Computed values

Within PET-OMat-S (machine-learned potential), Ti5Mo4 [P-3m1] is found to have a volume of the conventional unit cell (9 atoms) of 145.5 Å³.
yttrium chloride [P63/m] was studied in GGA-PBEsol, where its unit cell volume equals 184.0 Å³ and its number of atoms in the cell equals 8.
NaLi2 [P6/mmm] was studied in GGA-PBE, where its cell volume V equals 77.31 Å³ and its number of formula units Z equals 1.
FeNi [Pm-3m] was studied in MEAM (force field), where its cell volume V equals 23.23 Å³ and its number of atoms in the cell equals 2.
Within r2SCAN+rVV10, Zn3Al5SiSb3Te4 [Pm] is found to have a cell volume V (Z = 1) of 448.2 Å³.
La3AuGa2 [P4/mmm] was studied in r²SCAN, where its volume of the conventional unit cell (6 atoms) equals 161.2 Å³ and its volume per atom equals 26.86 Å³.
Ca2MnO3 [P-3m1] was studied in r²SCAN, where its cell volume V (Z = 1) equals 76.26 Å³.
BiAsTe [Pnma] was studied in vdW-DF2, where its unit cell volume equals 441.3 Å³, its number of formula units Z equals 4 and its volume per atom equals 36.78 Å³.
CdZnSe2 [Pmc21] was studied in GGA-PBEsol, where its conventional cell volume equals 200.8 Å³, its number of formula units Z equals 2 and its volume per atom equals 25.10 Å³.
PtPd [C2/m] was studied in GGA-PBE, where its unit cell volume equals 123.3 Å³, its number of atoms in the cell equals 8 and its volume per atom equals 15.41 Å³.
TiAlB4 [P6/mmm] was studied in CHGNet 0.3.0 (machine-learned potential), where its unit cell volume (Z = 2) equals 102.2 Å³ and its volume per atom equals 8.513 Å³.
Co3NiIn12 [Amm2] was studied in PET-OMAD-S (machine-learned potential), where its volume of the unit cell (Z = 2) equals 645.2 Å³ and its volume per atom equals 20.16 Å³.